Computed values

We ran r2SCAN meta-GGA on tetragonal ordered V$_2$W$_{0.5}$Mo$_{2.5}$ [P4/mmm] and found that its nearest neighbours (V–Mo) is 2.66 Å and its nearest neighbours (W–Mo) is 2.70 Å.